Computed values

Compound; Symmetry; System; Theory; Result
SrNi3Ge2; P63/mmc; (10-10) surface, 3.5 Å film; SevenNet-0 (machine-learned potential); surface energy 1.4 J/m²
AgAu3Si4P4; P63mc; -; r²SCAN; bulk modulus 83 GPa
trigonal Ca2Cu3; P-3m1; -; GGA-PBEsol; "lowest optical phonon at the zone centre (negative if imaginary) 86.21 cm⁻¹; resistivity from phonons at 300 K (in the basal plane) 7.356 μΩ cm; resistivity from phonons at 300 K (along c) 12.55 μΩ cm; electron-phonon coupling constant λ 0.212; electrons' mean free path at 300 K 15.25 nm"
Ni9N; C2/m; -; r²SCAN; net moment 0.0 μB per atom